P63/mmc MoSe2(0001) on R-3c Al2O3(0001) by r²SCAN+rVV10 => ideal work of separation 0.477 J/m², minimum distance across the interface d_min 2.80 Å, potential step due to the interface dipole -0.379 eV
cubic Yb(111)/hexagonal Hf3Al3C5(0001) by r²SCAN+rVV10 => ideal work of separation 2.03 J/m², minimum distance across the interface d_min 2.94 Å, contact potential -0.50 eV